Formula  Space group  Functional  Result
Al2In2PAsSb2  Cm  HSE06 hybrid DFT  unit cell volume 447.0 Å³; number of formula units Z 2
NbTiIr$_6$  #187  DFT (PBEsol)  volume of the unit cell 115.1 Å³; number of atoms in the cell 8
HfTa$_2$Nb$_3$C$_6$  #123  r2SCAN meta-GGA  unit cell volume (12 atoms) 136.6 Å³
chalcopyrite-type ZnSnP$_2$  -  PET-OMat-S (machine-learned potential)  cell volume V (16 atoms) 371.4 Å³
Ba$_3$CoC$_4$  #2  DFT (PBEsol)  conventional cell volume 159.6 Å³; number of atoms in the cell 8
Cd3S2Se  Immm  PET-OMAD-S (machine-learned potential)  cell volume (Z = 2) 247.2 Å³; volume per atom 20.60 Å³
triphylite (LiFePO$_4$)  -  RPBE  unit-cell volume (28 atoms) 311.1 Å³
hcp Pb  #194  DFT (PBEsol)  conventional cell volume 59.72 Å³; number of atoms in the cell 2
Cu4SnSiS6  Cm  r2SCAN meta-GGA  unit cell volume (24 atoms) 449.0 Å³
UNi$_2$B$_2$C  #139  CHGNet 0.3.0 (machine-learned potential)  unit-cell volume 127.9 Å³; number of atoms in the cell 12
Ag$_2$O  #71  DFT (PBE)  conventional cell volume 366.0 Å³; number of formula units Z 8
ScCuIn  #189  r2SCAN meta-GGA  unit-cell volume (9 atoms) 165.6 Å³; volume per atom 18.40 Å³
SrMgO2  P4/mmm  DFT (PBEsol)  volume of the unit cell (Z = 1) 55.46 Å³; volume per atom 13.86 Å³
Cu$_4$PtO$_5$  #10  r2SCAN meta-GGA  unit cell volume 224.0 Å³; number of atoms in the cell 20
Hf5Ge3Si2O20  I-4  r2SCAN meta-GGA  unit cell volume 1211 Å³; number of formula units Z 4
Y$_3$Mg$_5$  #65  r2SCAN meta-GGA  unit cell volume 423.2 Å³; number of formula units Z 2; volume per atom 26.45 Å³
InGaSe3  P63/mmc  PBE+D3  unit-cell volume 253.8 Å³; number of formula units Z 2; volume per atom 25.38 Å³
ZnAlB$_4$  #191  TM  cell volume (6 atoms) 51.35 Å³
Pd3Ni2AgIn2  R3m  BEEF-vdW  volume of the conventional unit cell (hexagonal axes, Z = 3) 388.9 Å³
La$_3$YFe$_4$O$_{12}$  #229  PET-OMat-S (machine-learned potential)  cell volume 487.3 Å³; number of formula units Z 2
SrCaTi$_2$O$_6$  #146  r2SCAN meta-GGA  unit cell volume (hexagonal axes) 350.1 Å³; number of formula units Z 3
Cs$_2$NaMoF$_6$  #225  mBEEF  unit cell volume 712.5 Å³; number of formula units Z 4
NaMn3O6  C2/m  r2SCAN+U  cell volume 247.4 Å³; number of atoms in the cell 20
Hf$_5$Sb$_4$  #87  PET-MAD-S 1.6 (machine-learned potential)  cell volume V (18 atoms) 458.3 Å³